Simulation summary

Compound & Symmetry & System & Method & Remark & Result \\
\hline
MgIrAgIn & P4$_2$/mmc, No. 131 & - & MS-PBEl & doubtful: it includes the strain energy of another functional's geometry & energy relative to the F-43m order 9.823 meV/atom \\
PbCd$_2$F$_8$ & I$\bar{4}$2m, No. 121 & - & r²SCAN & - & energy above hull 19 meV/atom; cohesive energy 3.38 eV/atom; density 6.39 g/cm³; formation energy with spin-orbit coupling -2.263 eV/atom \\
CrFe2Ir & I4/mmm & - & r²SCAN & - & resistivity times mean free path along worst axis 9.51 ×10⁻¹⁶ Ω m²; spin polarisation of current -29 % \\
KSr$_2$Cd$_2$Sb$_3$ & Pnma, No. 62 & - & r²SCAN+rVV10 & - & elastic constant (C44) 30.8 GPa; elastic constant (C55) 18.6 GPa; elastic constant (C66) 24.2 GPa \\
Cr(Se$_2$O$_5$)(HSeO$_3$) & P2$_1$/c, No. 14 & - & r²SCAN+U & - & calculated band gap 3.26 eV \\
TiBi$_2$ & Fddd, No. 70 & dilute limit of Si doping & r²SCAN & it replaces Bi; with a chemical potential of 0.0 eV for the replaced atom & heat of solution from its element 0.56 eV \\
Ba$_2$Mg$_2$As$_2$O & C2/m, No. 12 & - & r²SCAN with spin–orbit coupling & - & undoped carriers of each sign (900 K) 8e+15 per cm³ \\
Na$_2$LiSbTe$_4$ & I$\bar{4}$, No. 82 & - & LDA & doubtful: the gap is so narrow that the bands may be inverted & mean electron effective mass 0.77 m_e \\
CoPt(001) with a ZrIr$_3$(100) overlayer & - & - & r²SCAN+rVV10 & - & work of separation 6.24 J/m²; shortest distance across 2.56 Å; contact potential 0.654 eV \\
TmAl$_3$C$_3$ & P6$_3$/mmc, No. 194 & - & r²SCAN & - & bulk over shear modulus 1.14; longitudinal sound speed 8.22 km/s; transverse sound speed 5.23 km/s; mean sound speed 5.75 km/s; Debye temperature 744 K; minimum lattice thermal conductivity 2.0 W/(m K) \\
CdSnBi$_2$ & I$\bar{4}$2d, No. 122 & - & r²SCAN+rVV10 & - & net magnetic moment 0.00 μB/atom \\
ScHfRh$_2$ & P4/mmm, No. 123 & - & r²SCAN & - & resistivity times mean free path along worst axis 13.9 ×10⁻¹⁶ Ω m² \\
CaB$_2$S$_4$ & Pbcn, No. 60 & - & r²SCAN with spin–orbit coupling & - & valence spin splitting 0.00 meV; valence spin splitting coefficient α 0.00 eV Å; conduction spin splitting 0.00 meV; conduction spin splitting coefficient α 0.00 eV Å \\
La$_2$CdO$_2$S$_2$ & P4$_2$/nmc, No. 137 & - & r²SCAN shifted to the HSE06 gap & - & refractive index at long wavelengths 2.28; electronic permittivity 5.22; refractive index at 589 nm 2.38; birefringence at long wavelengths 0.031; birefringence at 589 nm 0.038; Abbe number 17 \\
Na$_2$InVBr$_6$ & P1, No. 1 & - & r²SCAN+U+rVV10 & - & quadrupole coupling size (V) 8.06 MHz; highest NQR line (V) 1.68 MHz \\
Fe$_2$Ni & Pnma, No. 62 & - & r²SCAN & - & formation energy -0.03 eV/atom \\
Ag$_2$CdSnSe$_2$S$_2$ & Fmm2, No. 42 & free holes & r²SCAN with spin–orbit coupling & The undoped crystal's own electrons and holes change the coefficient by 10 μV/K or more up to 10¹⁹ per cm³ at 600 K and up to 10²⁰ at 900 K, and the second set's often at heavier doping and lower temperature too. Those values, of which some even have their sign reversed, hang on the gap, and on giving electrons and holes the same relaxation time. r2SCAN usually makes a gap too narrow. HSE06 gives these bands a gap of 0.91 eV & Seebeck coefficient at 900 K (doping 1e+18 per cm³) -113 μV/K; Seebeck coefficient at 900 K (doping 1e+19 per cm³) 126 μV/K; Seebeck coefficient at 900 K (doping 1e+20 per cm³) 320 μV/K; Seebeck coefficient at 900 K (doping 1e+21 per cm³) 160 μV/K \\
La$_6$RuRhPt$_2$ & R3, No. 146 & - & r²SCAN & - & volume 30.4 Å³/atom \\
SrMg$_5$Ni$_2$ & Immm, No. 71 & - & r²SCAN & - & shear modulus 22.0 GPa; Young's modulus 56.6 GPa; Poisson ratio 0.29; density 3.13 g/cm³; hydrostatic bulk modulus 43.5 GPa; universal anisotropy index 0.51 \\
Ac$_3$AsS$_5$Cl$_2$ & Cc, No. 9 & - & r²SCAN+rVV10 & - & formation energy -2.16 eV/atom \\
CuNi3O6 & Cmmm & - & r²SCAN & - & density 6.13 g/cm³; energy above competing phases 37 meV/atom; cohesive energy 4.42 eV/atom; states at Fermi level 0.16 per eV per atom \\
trigonal PuGa$_3$ & - & - & r²SCAN & - & elastic constant (C11) 122 GPa; elastic constant (C12) 45.7 GPa; elastic constant (C13) 49.4 GPa; elastic constant (C33) 145 GPa; elastic constant (C44) 55.5 GPa; elastic constant (C14) 3.3 GPa \\
CaCoNi & Imma, No. 74 & - & r²SCAN with spin–orbit coupling & - & orbital moments (spins along c, Ni) 0.026 μB; orbital moments (spins along c, Co) 0.079 μB \\
MoRu$_3$Ni$_2$ & Amm2, No. 38 & uniaxial strain ε = +1% along [100] & rev-vdW-DF2 & - & density of states within about 0.2 eV of the Fermi level 1.071 states/eV per atom; energy relative to the unstrained cell 2.233 meV/atom; uniaxial stress, positive in tension 4.056 GPa \\
BaSrO4 & C2/m & at 12 GPa & G0W0+BSE & - & binding energy of the lowest direct exciton 1.383 eV; reflectance at 589 nm 9.146 %; refractive index at 589 nm 1.867 \\
Ag$_2$PdP$_2$O$_7$ & C2/c, No. 15 & free holes & HSE06 with spin–orbit coupling & - & Seebeck coefficient at 600 K (doping 1e+18 per cm³) 725 μV/K; Seebeck coefficient at 600 K (doping 1e+19 per cm³) 526 μV/K; Seebeck coefficient at 600 K (doping 1e+20 per cm³) 330 μV/K; Seebeck coefficient at 600 K (doping 1e+21 per cm³) 144 μV/K \\
V$_3$Mn$_4$Fe & P4/mmm, No. 123 & - & r²SCAN with spin–orbit coupling & - & spin magnetisation 0.75 T \\
Mg3Lu4Al & P4/mmm & - & PBEsol & - & lowest optical phonon at the zone centre (negative if imaginary) 53.11 cm⁻¹ \\
HfRh$_6$In$_5$ & Cmmm, No. 65 & - & r²SCAN & - & mean Bader basin volume (Hf) 12.5 Å³; mean Bader basin volume (Rh) 18.3 Å³; mean Bader basin volume (In) 15.2 Å³ \\
Mg2La2Au2Si3Ge & C2 & - & PBEsol & - & volume 19.7 Å³/atom \\
LaPt$_3$As & P4/nmm, No. 129 & - & HSE06 & - & calculated band gap 0.00 eV \\
Cs$_2$LiScCl$_6$ & Fm$\bar{3}$m, No. 225 & - & r²SCAN+rVV10 & - & energy above hull 0.0 meV/atom; cohesive energy 3.99 eV/atom; density 3.34 g/cm³ \\